{"formula": "R3̄m KLaO₂(0001)/P6₃/mmc molybdenum disulfide (0001) interface", "xc": "r2SCAN+rVV10 with HSE06 band edges", "hole barrier from the film into the substrate [eV]": 0.51, "electron barrier from the substrate into the film [eV]": 4.19}
{"formula": "Pnma BiCuS₂(001)/Amm2 barium titanate (100) interface", "xc": "r2SCAN+rVV10 with HSE06 band edges", "hole barrier from the film into the substrate [eV]": 1.46, "electron barrier from the substrate into the film [eV]": -0.850}
{"formula": "F4̄3m SiGe(110)/Cmce BaB₂Se₆(001) interface", "xc": "r2SCAN+rVV10 with HSE06 band edges", "hole barrier from the film into the substrate [eV]": 1.46, "electron barrier from the substrate into the film [eV]": -0.12}
{"formula": "Fm3̄m barium oxide (100)/Fd3̄m germanium(100) interface, lattice match 3", "xc": "r2SCAN+rVV10 with HSE06 band edges", "hole barrier from the film into the substrate [eV]": -1.90, "electron barrier from the substrate into the film [eV]": 0.653}
{"formula": "Pnma yttrium scandate (001)/Fd3̄m silicon(110) interface, lattice match 2", "xc": "r2SCAN+rVV10 with HSE06 band edges", "hole barrier from the film into the substrate [eV]": -3.02, "electron barrier from the substrate into the film [eV]": 2.17}
{"formula": "R3m Sb₂TeSe₂(0001)/I4/mmm CsAuCl₃(112) interface", "xc": "r2SCAN+rVV10 with HSE06 band edges", "hole barrier from the film into the substrate [eV]": 0.56}
{"formula": "Fm3̄m potassium hexachloroplatinate (100)/Fm3̄m rubidium bromide (100) interface", "xc": "r2SCAN+rVV10 with HSE06 band edges", "hole barrier from the film into the substrate [eV]": -0.0747, "electron barrier from the substrate into the film [eV]": -2.51}
{"formula": "P4̄m2 AlInAs₂(112) [zincblende (110)]/I4̄2d cadmium germanium arsenide (110) interface, lattice match 3", "xc": "r2SCAN+rVV10 with HSE06 band edges", "remark": "not checked against measurements", "hole barrier from the film into the substrate [eV]": -0.24, "electron barrier from the substrate into the film [eV]": 0.71}
{"formula": "Pm3̄m cesium chloride (100)/C2/c yttrium orthosilicate (101̄) interface", "xc": "r2SCAN+rVV10 with HSE06 band edges", "hole barrier from the film into the substrate [eV]": -0.53, "electron barrier from the substrate into the film [eV]": -0.50}
{"formula": "P6₃/mmc SrAgP(101̄2)/I4/mmm Ca₄As₂O(001) interface", "xc": "r2SCAN+rVV10 with HSE06 band edges", "hole barrier from the film into the substrate [eV]": 1.38, "electron barrier from the substrate into the film [eV]": 0.46}
{"formula": "I4̄2d silver gallium selenide (101)/I4̄2d copper indium diselenide (101) interface", "xc": "r2SCAN+rVV10 with dielectric-dependent hybrid r2SCAN band edges", "remark": "not checked against measurements", "hole barrier from the film into the substrate [eV]": -0.46, "electron barrier from the substrate into the film [eV]": 0.37}
{"formula": "F4̄3m aluminum phosphide (110)/Fd3̄m germanium(110) interface, lattice match 3", "xc": "r2SCAN+rVV10 with dielectric-dependent hybrid r2SCAN band edges", "remark": "this method missed its lab check", "hole barrier from the film into the substrate [eV]": -1.93, "electron barrier from the substrate into the film [eV]": 0.00}
{"formula": "Cmcm BaPdS₂(110)/P6₃mc indium nitride (112̄0) interface", "xc": "r2SCAN+rVV10 with HSE06 band edges", "hole barrier from the film into the substrate [eV]": 0.24, "electron barrier from the substrate into the film [eV]": 0.76}
{"formula": "R-3m KYS2(10-14) on Pm-3m BaSnO3(100)", "xc": "r2SCAN+rVV10 with HSE06 band edges", "hole barrier from the film into the substrate [eV]": 1.82, "electron barrier from the substrate into the film [eV]": 2.49}
{"formula": "I4/mmm Na2HgO2(001) on I4/mcm Ba3SiO5(001)", "xc": "r2SCAN+rVV10 with HSE06 band edges", "hole barrier from the film into the substrate [eV]": -1.53, "electron barrier from the substrate into the film [eV]": -3.68}
{"formula": "P4₃2₁2 zinc diphosphide (001)/P4̄m2 AlInP₂(001) [zincblende (100)] interface", "xc": "r2SCAN+rVV10 with HSE06 band edges", "hole barrier from the film into the substrate [eV]": -0.12, "electron barrier from the substrate into the film [eV]": -0.18}
{"formula": "I4/mmm Ba2PbO4(001) on P63mc BeO(10-10)", "xc": "r2SCAN+rVV10 with HSE06 band edges", "hole barrier from the film into the substrate [eV]": 0.82, "electron barrier from the substrate into the film [eV]": -6.36}
{"formula": "P2₁/c zinc diarsenide (100)/I4̄2d CaGeN₂(001) interface", "xc": "r2SCAN+rVV10 with HSE06 band edges", "hole barrier from the film into the substrate [eV]": 0.94, "electron barrier from the substrate into the film [eV]": -2.19}
{"formula": "I4̄2d copper gallium telluride (110)/F4̄3m indium arsenide (110) interface", "xc": "r2SCAN+rVV10", "hole barrier from the film into the substrate [eV]": 0.51}
{"formula": "P3̄m1 hafnium disulfide (0001)/P4₂/mmc platinum(II) sulfide (110) interface, lattice match 2", "xc": "r2SCAN+rVV10 with HSE06 band edges", "hole barrier from the film into the substrate [eV]": -1.32, "electron barrier from the substrate into the film [eV]": -1.04}
{"formula": "R3̄c aluminum fluoride (101̄4)/R3̄m CuRhO₂(101̄4) interface", "xc": "r2SCAN+rVV10 with HSE06 band edges", "hole barrier from the film into the substrate [eV]": -5.02, "electron barrier from the substrate into the film [eV]": 3.43}
{"formula": "F4̄3m copper(I) iodide (110)/I4̄2d copper aluminum ditelluride (110) interface", "xc": "r2SCAN+rVV10 with HSE06 band edges", "hole barrier from the film into the substrate [eV]": -0.379, "electron barrier from the substrate into the film [eV]": 0.0655}
{"formula": "P31c silicon nitride (101̄0)/F4̄3m gallium arsenide (110) interface", "xc": "r2SCAN+rVV10 with HSE06 band edges", "hole barrier from the film into the substrate [eV]": -1.75, "electron barrier from the substrate into the film [eV]": 3.08}
{"formula": "P4/nmm bismuth oxychloride (001)/Fd3̄m zinc aluminate (100) interface", "xc": "r2SCAN+rVV10 with HSE06 band edges", "hole barrier from the film into the substrate [eV]": 0.455, "electron barrier from the substrate into the film [eV]": -2.22}